r²SCAN+rVV10 gives PrCuAs2 (P4/nmm) (remark: 4f moments left out) a net magnetic moment μ of 0.00 Bohr magnetons per atom.
r2SCAN gives Tl3HgNi4O14 (R-3m) a net magnetic moment μ of 0.00 Bohr magnetons per atom.
r2SCAN predicts that Ti2Co3Ga (P-3m1) has a net magnetic moment μ of 0.33 Bohr magnetons per atom.
HSE06 gives Li6Hf2Zr5TiNi8In6Pb2 (Cm) a net magnetic moment μ of 0.00 Bohr magnetons per atom.
r2SCAN predicts that Ca2Nb2O7 (P2_1) has a net magnetic moment μ of 0.00 Bohr magnetons per atom.
r²SCAN+rVV10 gives MgAl4 (P-3m1) a net magnetic moment μ of 0.00 Bohr magnetons per atom.
r2SCAN gives Ba8Mn3N8 (C2/m) a net magnetic moment μ of 0.02 Bohr magnetons per atom.
r2SCAN predicts that SrNi3Sb3 (R-3c) has a net magnetic moment μ of 0.00 Bohr magnetons per atom.
LDA gives AcSnGe (Cmcm) a net magnetic moment μ of 0.00 Bohr magnetons per atom.
r²SCAN+rVV10 predicts that CuZn2AlTe4 (I-42m) has a net magnetic moment μ of 0.00 Bohr magnetons per atom.
r2SCAN predicts that Mg3Al14O24 (Cm) has a net magnetic moment μ of 0.00 Bohr magnetons per atom.
r2SCAN predicts that Gd2Te4SO14 (P-1) has a net magnetic moment μ of 0.00 Bohr magnetons per atom.